Compound & Space group & Theory & Result \\
\hline
ScAl$_{3}$ & R-3m & DFT (r2SCAN) & unit cell volume (hexagonal axes) 1025 Å³; number of atoms in the cell 60 \\
CuCN$_{2}$ & P6$_{3}$/mmc & DFT (r2SCAN) & cell volume V 80.89 Å³; number of formula units Z 2 \\